DFT results

| Compound | Space group | Case | Theory | Remark | Result |
|---|---|---|---|---|---|
| Os2Fe2Li2O9 | P-3c1 | - | r2SCAN meta-GGA | - | density 7.16 g/cm^3; cohesion energy 5.17 eV per atom |
| Te2Se | R3m | -2.4% biaxial strain in the (0001) plane | rev-vdW-DF2 | - | mean atomic volume 30 Å3/atom |
| AlPd5Ta | P4/mmm | - | r2SCAN meta-GGA | - | PDOS(E_F) of tantalum 5d orbitals per eV per atom of Ta 1.25; PDOS(E_F) of palladium 4d orbitals per eV per atom of Pd 0.097; PDOS(E_F) of aluminum 3p orbitals per eV per atom of Al 0.16 |
| TaV2N | C2/m | - | DFT (PBEsol) | - | incompressibility 252 GPa |
| ZrMnAs | Pnma | - | r2SCAN meta-GGA | - | magnetic moment 0.0 Bohr magnetons per atom |
| LiBa2B5O10 | P21/m | - | r2SCAN meta-GGA | - | electron band mass 0.84 m0 |
| FeMnCr2N | P4/mmm | - | r2SCAN meta-GGA | - | d ln M/d ln V 1.22; hydrostatic bulk modulus 139 GPa |
| ZnRhLa6 | I4/mmm | - | r2SCAN meta-GGA | - | mean atomic volume 31 Å3/atom |
| InCuCoNb (110) | F-43m | 4.3-Å-thick slab | r2SCAN+rVV10 | - | specific surface energy 2.0 J/m2 |
| Mg3TeSe2 | Cc | electrons | HSE06+SOC | - | S at carrier concentration 1e+18 cm⁻³ and T = 600 K -378 μV/K; S at carrier concentration 1e+19 cm⁻³ and T = 600 K -191 μV/K; S at carrier concentration 1e+20 cm⁻³ and T = 600 K -75 μV/K |
| lanthanum dioxide carbonate (La2O2(CO3)) | C2/c | electrons | r2SCAN+SOC | - | S at carrier concentration 1e+18 cm⁻³ and T = 300 K -605 μV/K; S at carrier concentration 1e+19 cm⁻³ and T = 300 K -407 μV/K; S at carrier concentration 1e+20 cm⁻³ and T = 300 K -218 μV/K; S at carrier concentration 1e+21 cm⁻³ and T = 300 K -68 μV/K |
| Co7Ag | Fmm2 | - | r2SCAN-L | doubtful: it includes the strain energy of another functional's geometry | ΔH_f 0.2 eV per atom |